Computed values

α-germanium(II) telluride in #160
functional: r2SCAN+rVV10
lowest zone-center optical phonon frequency: 96 cm^-1
highest Γ-point phonon frequency including LO–TO splitting: 168 cm^-1
average frequency of the IR-active modes: 98 cm^-1

Bi2O2(TeO3) in #15
functional: r2SCAN+rVV10
lowest zone-center optical phonon frequency: 17 cm^-1
highest Γ-point phonon frequency including LO–TO splitting: 767 cm^-1

monoclinic CuMnO2
functional: r2SCAN+U
lowest zone-center optical phonon frequency: 120 cm^-1

KCu4MgV3O13 in P21/m
functional: r2SCAN+U
lowest zone-center optical phonon frequency: -13 cm^-1